Simulation summary

According to optB86b-vdW, Bi2Sb2S3 (space group R-3m, no. 166) has a net magnetic moment μ of 0.00 Bohr magnetons per atom.